First-principles data

compound  space group  theory  remark  result
FeRh₅Ga₄  P4/mmm, No. 123  r2SCAN  -  unit cell volume (10 atoms) 134.8 Å³
Hf4Se3S5  P3m1  HSE06+D3(BJ)  -  unit cell volume 266.3 Å³; number of atoms in the cell 12
CuFeTeO6  P42nm  r2SCAN+U  -  unit cell volume 189.4 Å³; number of formula units Z 2
Nb4Mo2Si3Ge  Amm2  PET-OMat-S (machine-learned potential)  -  unit cell volume 315.9 Å³; number of formula units Z 2
HfB2O5  P-1  r2SCAN  -  unit cell volume 168.0 Å³; number of atoms in the cell 16; volume per atom 10.50 Å³
VCo₅  C2/m, No. 12  PBEsol  doubtful  unit cell volume 125.8 Å³; number of formula units Z 2
Sr₂CuI₆  C2/m, No. 12  rVV10  -  unit cell volume 654.5 Å³; number of atoms in the cell 18
Li₇W₅O₁₆  P1, No. 1  r2SCAN+U+rVV10  -  unit cell volume (Z = 1) 296.0 Å³
KAsTe₂  R3̄m, No. 166  r2SCAN+rVV10  -  unit cell volume (hexagonal axes, 12 atoms) 380.6 Å³
ScTiRhIr  F4̄3m, No. 216  r2SCAN  -  unit cell volume 250.6 Å³; number of atoms in the cell 16
MgTaNi₂  Fm3̄m, No. 225  LDA  -  unit cell volume 211.0 Å³; number of atoms in the cell 16; volume per atom 13.19 Å³
V₄CuAgGa₂  Pm, No. 6  r2SCAN  -  unit cell volume (8 atoms) 111.6 Å³
Fr₉SbP₂  Immm, No. 71  r2SCAN  -  unit cell volume 1155 Å³; number of formula units Z 2
Tb₃Be₂Ge₄  C2/m, No. 12  r2SCAN  -  unit cell volume 336.6 Å³; number of atoms in the cell 18; volume per atom 18.70 Å³
BaAgPuTe₃  Cmcm, No. 63  r2SCAN+rVV10  -  unit cell volume 788.4 Å³; number of atoms in the cell 24; volume per atom 32.85 Å³
Pb₂NbSnO₆  P4/mmm, No. 123  AM05  -  unit cell volume 136.0 Å³; number of formula units Z 1
Rb5CrCl8  Cmmm  r2SCAN+U+rVV10  -  unit cell volume 1042 Å³; number of atoms in the cell 28
ScNiRhSn  F4̄3m, No. 216  r2SCAN  -  unit cell volume 253.3 Å³; number of formula units Z 4
lithium orthoniobate  P2/c, No. 13  PBEsol  -  unit cell volume (16 atoms) 147.3 Å³
Pd₆AlSb₂  P6̄2m, No. 189  r2SCAN  -  unit cell volume (9 atoms) 148.0 Å³
BiAlO₃  Amm2, No. 38  PBEsol  -  unit cell volume 110.9 Å³; number of formula units Z 2
CaPO₃  R3̄, No. 148  r2SCAN  -  unit cell volume (hexagonal axes, Z = 6) 307.8 Å³
HfPt2Ag  I4/mmm  r2SCAN  -  unit cell volume (8 atoms) 132.6 Å³
ScGa₄N₅  R3m, No. 160  r2SCAN  -  unit cell volume (hexagonal axes) 348.0 Å³; number of atoms in the cell 30; volume per atom 11.60 Å³
titanium orthosilicate  I4̄, No. 82  r2SCAN  -  unit cell volume 238.8 Å³; number of atoms in the cell 12; volume per atom 19.90 Å³
MgZrNi₄  F4̄3m, No. 216  HSE06  -  unit cell volume (24 atoms) 314.4 Å³; volume per atom 13.10 Å³
CaCu₄P₂  R3̄m, No. 166  r2SCAN  -  unit cell volume (hexagonal axes, Z = 3) 309.1 Å³; volume per atom 14.72 Å³
EuH2  Fm-3m  MACE-MPA-0 (machine-learned potential)  -  unit cell volume (Z = 4) 177.2 Å³
Cs₃InH₆  R3̄m, No. 166  r2SCAN  -  unit cell volume (hexagonal axes) 686.7 Å³; number of formula units Z 3
TbAuSb₂  P4/nmm, No. 129  r2SCAN  -  unit cell volume 193.9 Å³; number of atoms in the cell 8
NbCo₆Al₅  Cmmm, No. 65  SevenNet-l3i5 (machine-learned potential)  -  unit cell volume (24 atoms) 293.5 Å³; volume per atom 12.23 Å³
TiIrO3  R3c  PBE  -  unit cell volume (hexagonal axes) 328.6 Å³; number of formula units Z 6